Calculated properties

Cs3Au3P2 (space group R-3m)
functional: PET-OMat-S (machine-learned potential)
C44: 4.04 GPa
isotropic Poisson ratio (VRH): 0.396
aggregate compressional wave velocity V_P: 1.962 km/s
aggregate shear-wave velocity V_S: 0.814 km/s
elastic Debye temperature θ_D: 84.55 K

B4NP2As (space group P3m1), under 7.5 GPa pressure
functional: MS1
calculated direct gap E_g,dir: 0.280 eV

CaZr(PO4)2 (space group Pnma)
functional: DFT-r2SCAN
energy above the ground-state hull: 0.0 meV atom⁻¹
cohesive energy (E_coh): 6.18 eV atom⁻¹
D_calc: 3.48 g/cm³

La2Ga2Te (space group R-3m)
functional: r2SCAN+rVV10
modulus of rigidity: 45.0 GPa
Young's modulus E: 110 GPa
Poisson's coefficient ν: 0.22
D_calc: 6.54 g/cm³
modulus of hydrostatic compression: 64.3 GPa
elastic anisotropy (universal index): 1.0

TmNiGe (space group Pnma)
functional: DFT-r2SCAN
average QTAIM atomic volume of Tm: 14.8 Å³
average QTAIM atomic volume of Ni: 15.8 Å³
average QTAIM atomic volume of Ge: 20.0 Å³

MnIr0.75Ga0.25 (space group P4/mmm), substitutionally disordered alloy
functional: DFT-r2SCAN
mixing enthalpy ΔH_mix: -46.1 meV atom⁻¹
symmetric Margules parameter W: -0.492 eV per shared site
total spin moment per atom: 0.00 μB/atom
D_calc: 12.98 g/cm³
excess volume relative to Vegard's law: 1.1 %

CaAg6Cl8 (space group P-3)
functional: DFT-HSE06
calculated direct gap E_g^dir: 3.43 eV
calculated E_g (with SOC): 3.12 eV

TlCoOsO6 (space group P312)
functional: r2SCAN+U
d_NN(Co–O): 1.89 Å
d_NN(Os–O): 1.90 Å
d_NN(Tl–O): 2.33 Å